First-principles data

| compound | space group | functional | result |
|---|---|---|---|
| Mg-Pt-Cu compound Mg$_{2}$PtCu | I$\bar{4}$m2 | r2SCAN meta-GGA | lightness (L*) 80; a* value 6; b* value 9; chroma (C*$_{ab}$) 11 |
| La5PtSb2 | Pbam | r2SCAN+rVV10 | lightness (L*) 70; a* value 3; b* value 6; chroma (C*$_{ab}$) 7 |
| Ni-Ga-Al compound Ni$_{3}$Ga$_{2}$Al | P$\bar{3}$m1 | r2SCAN meta-GGA | lightness (L*) 68; a* value -4; b* value -9; chroma (C*$_{ab}$) 10 |
| V4AlC2P | P-6m2 | r2SCAN meta-GGA | lightness (L*) 76; a* value -1; b* value 3; chroma (C*$_{ab}$) 3 |
| Ag-Au-Zn compound Ag$_{8}$AuZn$_{2}$ | C2/m | r2SCAN meta-GGA | lightness (L*) 96; a* value -6; b* value 17; chroma (C*$_{ab}$) 18 |
| Ag-Zr-In compound Ag$_{2}$ZrIn | Fm$\bar{3}$m | r2SCAN meta-GGA | lightness (L*) 72; a* value -4; b* value 0.00; chroma (C*$_{ab}$) 4 |
| TiCo2Al3 | P4/mmm | r2SCAN meta-GGA | lightness (L*) 74; a* value 2; b* value 3; chroma (C*$_{ab}$) 4 |
| niobium vanadium carbide NbVC | P3m1 | r2SCAN meta-GGA | lightness (L*) 79; b* value 1; chroma (C*$_{ab}$) 1 |